First-principles data

compound; symmetry; system; theory; remark; result; experimental value
hexagonal OsB2; -; -; PBEsol+SOC; -; "ħω_p,a 3.0 eV; c-axis plasma frequency 4.3 eV"; -
P21/m Nb2Se3(10-1) on Fm-3m CoSi2(111); -; -; r2SCAN+rVV10; -; "separation work 0.718 J/m2; d_min (film–substrate) 2.36 Å; interfacial contact potential -0.364 eV"; -
Hg3TiO2F6; R-3m; -; r2SCAN+rVV10; -; "electron mass m* in the basal (ab) plane 0.30 m0; electron m* (∥ c) 0.80 m0"; -
Cu3Sn; P63/mmc; -; r2SCAN; -; formation energy 0.03 eV atom⁻¹; Cu3Sn (ε): formation enthalpy -31 kJ/mol, or -0.081 eV/atom (298 K)
La3Bi5O12; I-43m; -; r2SCAN; signs depend on the cell's orientation; piezoelectric stress constant (e14) 0.03 C/m2; -
ScGeNO2; Imma; -; MACE-MPA-0+D3(BJ) (machine-learned potential); -; min. optical phonon freq. at Γ (imag. as negative) -173.1 cm-1; -
Cu2Mg2O3; I41/amd; -; r2SCAN; -; calculated bandgap 1.99 eV; -
Cs2CuVO5; P21/m; -; r2SCAN+U; -; formation energy -1.83 eV atom⁻¹; -
Ta2W2O11; R-3m; valence-band holes; r2SCAN+SOC; -; "maximum power factor per unit relaxation time (PF/τ) at 300 K 28 ×10¹⁰ W/(m K² s); maximum power factor per unit relaxation time (PF/τ) at 600 K 32 ×10¹⁰ W/(m K² s); maximum power factor per unit relaxation time (PF/τ) at 900 K 33 ×10¹⁰ W/(m K² s)"; -
SrIrAs; I41md; -; r2SCAN; -; density of states at the Fermi level 0.48 per eV per atom; -
CrPt6Cu5; Immm; -; r2SCAN; -; "elastic constant C44 97.9 GPa; elastic constant C55 99.5 GPa; elastic constant C66 102 GPa"; -
BaAgPdF6; P1; -; r2SCAN; -; effective hole mass along a direction 2° from the a axis 15 m0; -
KNaPbF6; P-31c; -; r2SCAN; -; "energy above the convex hull 18 meV atom⁻¹; cohesion energy 3.70 eV atom⁻¹; ρ_calc 3.93 g/cm^3; E_form (SOC) -2.556 eV atom⁻¹"; -
C16H15Cl2NO2S; P-1; -; r2SCAN+rVV10; -; electron band mass 4.10 m0; -
Ca2Mg3Cu2; Cmmm; -; r2SCAN; -; formation energy -0.06 eV atom⁻¹; -
TiRuFeAl; F-43m; -; r2SCAN; -; min. optical phonon freq. at Γ (imag. as negative) 164.5 cm-1; -